Computed values

| Formula | Symmetry | Case | experimental value | Theory | Result |
|---|---|---|---|---|---|
| ScHBrCl | P63mc | - | - | r²SCAN+rVV10 | Cv (T = 50 K) 16.4 J/(mol K); Cv (T = 100 K) 43.2 J/(mol K); Cv (T = 200 K) 64.4 J/(mol K); Cv (T = 298 K) 72.8 J/(mol K); Cv (T = 600 K) 87.6 J/(mol K); Cv (T = 1000 K) 94.4 J/(mol K) |
| Hf2V2C3 | C2/m | - | - | DFT-r2SCAN | hull distance 25 meV/atom; E_coh 7.26 eV/atom; D(EF) 0.37 per eV per atom; bare electronic specific heat coefficient γ 6.09 mJ/(mol K²); D_calc 9.73 g/cc; formation energy with SOC -0.840 eV/atom |
| HfZr4N | C2/c | - | - | DFT-r2SCAN | hull distance 34 meV/atom; E_coh 6.32 eV/atom; D(EF) 0.62 per eV per atom; bare electronic specific heat coefficient γ 8.76 mJ/(mol K²); D_calc 7.74 g/cc; formation energy with SOC -0.672 eV/atom |
| PtRhAl2 | Fm-3m | - | - | PBEsol+DMFT | Sommerfeld coefficient γ 6.028 mJ/(mol K²) |
| Sr4PtZn3 | Pmm2 | - | - | DFT-r2SCAN | hull distance 1 meV/atom; E_coh 2.58 eV/atom; D(EF) 0.67 per eV per atom; bare electronic specific heat coefficient γ 12.64 mJ/(mol K²); D_calc 5.15 g/cc; formation energy with SOC -0.406 eV/atom |
| ErZnIn | P63/mmc | - | - | DFT-r2SCAN | hull distance 53 meV/atom; D(EF) 0.59 per eV per atom; bare electronic specific heat coefficient γ 4.14 mJ/(mol K²); D_calc 8.79 g/cc |
| InAlN2 | I-42d | - | - | DFT-r2SCAN | phonon entropy Sph(50 K) 3.6 J/(mol K); phonon entropy Sph(100 K) 14.8 J/(mol K); phonon entropy Sph(200 K) 40.0 J/(mol K); phonon entropy Sph(298 K) 63.6 J/(mol K); phonon entropy Sph(600 K) 120.0 J/(mol K); phonon entropy Sph(1000 K) 168.0 J/(mol K) |
| double perovskite tricalcium tungstate (Ca3WO6) | - | - | - | DFT-r2SCAN | Cv (T = 50 K) 30 J/(mol K); Cv (T = 100 K) 84 J/(mol K); Cv (T = 200 K) 159 J/(mol K); Cv (T = 298 K) 196 J/(mol K); Cv (T = 600 K) 233 J/(mol K); Cv (T = 1000 K) 243 J/(mol K) |
| antiperovskite Ti3AlN | - | under biaxial strain of +3% in the (111) plane | - | PBEsol+DMFT | Sommerfeld coefficient γ 13.785 mJ/(mol K²) |
| HfTiGe2 | P2/m | - | - | PBEsol+DMFT | Sommerfeld coefficient γ 5.072 mJ/(mol K²) |
| spinel magnesium orthosilicate (Mg2SiO4) | - | - | standard entropy 82.7 J/(mol K) (ringwoodite, 298 K, calorimetry) | r²SCAN, harmonic | r2SCAN ratio of the top to the bottom of the first phonon gap (1 if gapless) 1.26; r2SCAN-calculated energy of zero-point motion 89.4 meV/atom; DFT (r2SCAN) vibrational entropy at T = 298 K 81.9 J/(mol K) |
| Ni6Rh2Pt | C2/m | - | - | DFT-r2SCAN | hull distance 20 meV/atom; E_coh 4.96 eV/atom; D(EF) 1.09 per eV per atom; bare electronic specific heat coefficient γ 23.22 mJ/(mol K²); D_calc 11.58 g/cc; formation energy with SOC -0.021 eV/atom |
| BaGeSi3O9 | P-6c2 | - | - | DFT-r2SCAN | phonon entropy Sph(50 K) 17 J/(mol K); phonon entropy Sph(100 K) 56 J/(mol K); phonon entropy Sph(200 K) 143 J/(mol K); phonon entropy Sph(298 K) 223 J/(mol K); phonon entropy Sph(600 K) 409 J/(mol K); phonon entropy Sph(1000 K) 571 J/(mol K) |
| MgTi2In4 | I4/mmm | - | - | DFT-r2SCAN | hull distance 83 meV/atom; E_coh 3.10 eV/atom; D(EF) 0.35 per eV per atom; bare electronic specific heat coefficient γ 5.81 mJ/(mol K²); D_calc 6.21 g/cc |
| Ti4CN2 | I-4m2 | - | - | PBEsol+DMFT | Sommerfeld coefficient γ 15.099 mJ/(mol K²) |
| Sc2CoZn | Fm-3m | - | - | DFT-r2SCAN | hull distance 48 meV/atom; E_coh 3.89 eV/atom; D(EF) 0.53 per eV per atom; bare electronic specific heat coefficient γ 4.96 mJ/(mol K²); D_calc 5.19 g/cc |
| CuSbSe | Pmn21 | - | - | r²SCAN, harmonic, at constant volume | lattice specific heat at 298 K in the harmonic approximation (r2SCAN) 72.3 J/(mol K) |
| Ta7Nb9 | Pm-3m | - | - | DFT-r2SCAN | hull distance 11 meV/atom; E_coh 7.09 eV/atom; D(EF) 1.34 per eV per atom; bare electronic specific heat coefficient γ 50.6 mJ/(mol K²); D_calc 12.09 g/cc; formation energy with SOC 0.000 eV/atom |
| Cs2CePaSe4 | P2/m | - | - | r²SCAN+rVV10 | hull distance 14 meV/atom; E_coh 4.72 eV/atom; D(EF) 0.50 per eV per atom; bare electronic specific heat coefficient γ 9.36 mJ/(mol K²); D_calc 5.81 g/cc; formation energy with SOC -1.759 eV/atom |
| elpasolite cesium sodium yttrium fluoride (Cs2NaYF6) | Fm-3m | - | - | DFT-r2SCAN | Cv (T = 50 K) 82 J/(mol K); Cv (T = 100 K) 152 J/(mol K); Cv (T = 200 K) 209 J/(mol K); Cv (T = 298 K) 229 J/(mol K); Cv (T = 600 K) 244 J/(mol K); Cv (T = 1000 K) 247 J/(mol K) |
| LiBe4N3 | P21 | - | - | r²SCAN, harmonic, at constant volume | lattice specific heat at 298 K in the harmonic approximation (r2SCAN) 107.2 J/(mol K) |
| InTiF6 | P-1 | - | - | r²SCAN+U | Cv (T = 50 K) 36.8 J/(mol K); Cv (T = 100 K) 86.4 J/(mol K); Cv (T = 200 K) 143.2 J/(mol K); Cv (T = 298 K) 168.0 J/(mol K); Cv (T = 600 K) 190.4 J/(mol K); Cv (T = 1000 K) 196.0 J/(mol K) |
| ZrZnGaAl | Pmmm | - | - | DFT-r2SCAN | hull distance 0.0 meV/atom; E_coh 3.92 eV/atom; D(EF) 0.22 per eV per atom; bare electronic specific heat coefficient γ 2.08 mJ/(mol K²); D_calc 6.35 g/cc |
| Y3Ni2Ag | P4/mmm | - | - | PBEsol+DMFT | Sommerfeld coefficient γ 11.676 mJ/(mol K²) |